Computed values

| crystal | space group | system | method | remark | result |
|---|---|---|---|---|---|
| intermetallic SrIr2Al3 | Cmcm | - | r2SCAN | - | elastic constant C11 125 GPa; elastic constant C12 93.8 GPa; elastic constant C13 48.5 GPa; elastic constant C22 182 GPa; elastic constant C23 86.4 GPa; elastic constant C33 291 GPa |
| AgCd2GaSe4 | Pm | electrons | r2SCAN + spin-orbit coupling | The undoped crystal's own electrons and holes change the coefficient by 10 μV/K or more up to 10²⁰ per cm³ at 300 K, up to 10²⁰ at 600 K and up to 10²⁰ at 900 K, and the second set's often at heavier doping and lower temperature too. Those values, of which some even have their sign reversed, hang on the gap, and on giving electrons and holes the same relaxation time. r2SCAN usually makes a gap too narrow. HSE06 gives these bands a gap of 0.02 eV | S (600 K, doping 1e+18 cm⁻³) -4 μV K⁻¹; S (600 K, doping 1e+19 cm⁻³) -11 μV K⁻¹; S (600 K, doping 1e+20 cm⁻³) -65 μV K⁻¹ |
| yttrium trifluoride | P-3c1 | - | r2SCAN | - | root mean square atomic displacement (Y, ∥ c, 298 K) 0.067 angstrom; root mean square atomic displacement (Y, ⊥ c, 298 K) 0.073 angstrom; root mean square atomic displacement (F, ∥ c, 298 K) 0.101 angstrom; root mean square atomic displacement (F, ⊥ c, 298 K) 0.102 angstrom |
| strontium calcium mercury fluoride SrCaHgF6 | Imm2 | - | HSE06+BSE | - | ground-state direct-exciton binding energy 2.039 eV; index of refraction at 589 nm (excitons included) 1.616 |